Computed values

Compound & Method & Interface energy E_int [J/m²] \\
\hline
O-terminated diamond(110)–Zr2Pd interface & r2SCAN meta-GGA & -7.16 \\
Ge(110)–AuAl2 interface & r2SCAN meta-GGA & 0.89 \\
ErAs on c-BN(001) & r2SCAN meta-GGA & 3.93 \\
SiGe(110)–YSi interface & r2SCAN meta-GGA & 0.707 \\
CdTe(110)–TiSi interface & r2SCAN meta-GGA & 1.15 \\
β-Ga2O3(100)–Pt2Ga3 interface & r2SCAN meta-GGA & 1.19 \\
Ge(111)–YIr interface & r2SCAN meta-GGA & -0.14 \\
Dy on InGaAs2(001) & r2SCAN meta-GGA & -3.67 \\
ZrGa2 on AlGaSb2(110) & r2SCAN meta-GGA & 1.00 \\
InAlP2(110)–YNi interface & r2SCAN meta-GGA & -1.67 \\